DFT results

Task: estimate the r²SCAN result for CrNiIr<sub>6</sub> (P4/mmm).
Answer: nearest neighbours (Cr–Ir) 2.68 Å, nearest neighbours (Ir–Ir) 2.68 Å and nearest neighbours (Ni–Ir) 2.68 Å

Task: estimate the r²SCAN result for Hf3Co2Si3 (Cmcm).
Answer: sizes of spin moments (with spin-orbit coupling, Co) 0.69 μB and net spin moment (with spin-orbit coupling) 1.37 μB per formula unit

Task: estimate the HSE06 result for boron replacing silicon in HfSiO<sub>4</sub> glass (site-averaged) (remark: this method missed its lab check; a learned potential made the glass).
Answer: vertical level above valence band (charge 0 to -1) 3.44 eV and vertical level below conduction band (charge 0 to -1) 2.51 eV

Q: What does r²SCAN give for Ca<sub>2</sub>Cu<sub>2</sub>HfS<sub>5</sub> (C2/m)?
A: The volume is 19.3 Å³ per atom.

Task: estimate the r²SCAN result for Rh<sub>2</sub>PdSi (P4/mmm).
Answer: resistivity times mean free path along worst axis 19.2 ×10⁻¹⁶ Ω m²

Task: estimate the r²SCAN result for Cs<sub>2</sub>Sn<sub>2</sub>Cl<sub>5</sub>I (Amm2) (biaxially strained by -2% in the (001) plane).
Answer: energy relative to the unstrained cell 5.117 meV/atom and mean in-plane stress, positive in tension -1.141 GPa

Task: estimate the PBEsol result for Al<sub>4</sub>AsBi<sub>3</sub> (P-43m).
Answer: volume 29.5 Å³ per atom

Task: estimate the PBEsol result for AlGaV2O8 (Cm) (remark: doubtful).
Answer: mean electron effective mass 2.02 electron masses

Q: What does optB86b-vdW give for AlI<sub>3</sub> (P2<sub>1</sub>/c)?
A: The calculated band gap is 2.92 eV.

Q: What does r2SCAN+rVV10 with HSE06 band edges give for tetragonal AgAlSe<sub>2</sub>(101)/cubic GaSb(110)?
A: The valence offset (film less substrate) is -1.52 eV and the conduction offset (film less substrate) is 0.177 eV.

Q: What does r²SCAN give for DyAgSi (P-62m)?
A: The plasma frequency is 1.42 eV, the rms Fermi velocity is 3.45 ×10⁵ m/s, the resistivity times mean free path is 91.6 ×10⁻¹⁶ Ω m², the lowest plasma frequency is 1.12 eV, the highest plasma frequency is 1.88 eV and the resistivity times mean free path along best axis is 60.8 ×10⁻¹⁶ Ω m².

Q: What does r2SCAN+U give for quadruple perovskite NaCu<sub>3</sub>Ru<sub>4</sub>O<sub>12</sub>?
A: The states at the Fermi level per eV per atom of its element (Cu 3d) is 0.029, the states at the Fermi level per eV per atom of its element (Ru 4d) is 0.85 and the states at the Fermi level per eV per atom of its element (O 2p) is 0.12.

Task: estimate the r²SCAN result for Ca<sub>4</sub>Ag<sub>3</sub>F<sub>12</sub> (Im-3).
Answer: mean spins with what they induce (Ag) 0.33 μB

Q: What does r2SCAN+rVV10 give for chalcopyrite AgGaTe<sub>2</sub>?
A: The mean on site force constant (Ag) is 54 N/m, the mean on site force constant (Ga) is 124 N/m and the mean on site force constant (Te) is 120 N/m.

Q: What does r2SCAN+U give for SrFe<sub>3</sub>O(PO<sub>4</sub>)<sub>3</sub>(100) surface (P2<sub>1</sub>/m) (O-terminated, with 2 O beneath)?
A: The moment within spheres of topmost atoms (Fe) is 3.76 μB.

Task: estimate the r²SCAN result for K<sub>2</sub>BiMoO<sub>4</sub>(PO<sub>4</sub>) (Ibca).
Answer: energy above hull 0.0 meV/atom, cohesive energy 4.96 eV/atom, density 4.15 g/cm³ and formation energy with spin-orbit coupling -2.165 eV/atom

Q: What does r²SCAN give for Hf<sub>2</sub>TaSe<sub>3</sub>Te<sub>3</sub> (P3m1) (-4.5% equibiaxial strain in (0001), other strain components zero) (remark: doubtful)?
A: The density of states within about 0.2 eV of the Fermi level is 0.407 states/eV per atom.

Task: estimate the r²SCAN result for ZrP<sub>2</sub> (I4/mcm).
Answer: interband ε2 (3 eV) 17 and interband ε2 (5 eV) 16

Q: What does r2SCAN+U give for Cr<sub>3</sub>O<sub>4</sub> (I4<sub>1</sub>/amd) (at 600 kelvin)?
A: The frequency below which heat is carried (50%) is 66 cm-1 and the frequency below which heat is carried (90%) is 240 cm-1.

Q: What does r²SCAN give for WSi (P2<sub>1</sub>3)?
A: The net magnetic moment is 0.00 μB per atom.

Task: estimate the r²SCAN result for BiMnS2Br (C2/m) (remark: without LO-TO splitting).
Answer: highest zone-center phonon frequency 304 cm⁻¹

Q: What does r²SCAN give for Co6Ni4Pd3Cu11 (P2/m) (remark: the magnetic order is undecided)?
A: The net magnetic moment is 0.58 μB per atom.

Q: What does r2SCAN+U give for FeGeSbO<sub>6</sub> (P4<sub>2</sub>nm)?
A: The electron mass (in the ab plane) is 34 m_e and the electron mass (along c) is 1.8 m_e.

Q: What does r2SCAN+rVV10 give for SrPdTe (P-6m2) (remark: metallic, and in good metals electrons carry most of the heat)?
A: The bulk over shear modulus is 2.28, the longitudinal sound speed is 3.82 km/s, the transverse sound speed is 2.01 km/s, the mean sound speed is 2.24 km/s, the Debye temperature is 225 K and the minimum lattice thermal conductivity is 0.49 W/(m K).